Computed values

When copper germanium sulfide (Cu2GeS3) [Cm] (chemically ordered, Cm) is calculated with HSE06, the density of states within about 0.4 eV of the Fermi level is 0.153 states/eV per atom.

We ran PBEsol on CsSnGaF6 [P1] (-1.2% uniaxial strain along [001]) (remark: without LO-TO splitting) and found that its highest zone-center phonon frequency is 529 cm-1.

We ran r2SCAN on CsRbTiSe2S [C2/m] and found that its r2SCAN gap without the coupling is 1.54 eV.

We ran PET-MAD-S 1.6 (machine-learned potential) on Ga2AlP2Sb [Imm2] (remark: without LO-TO splitting) and found that its highest zone-center phonon frequency is 423 cm-1.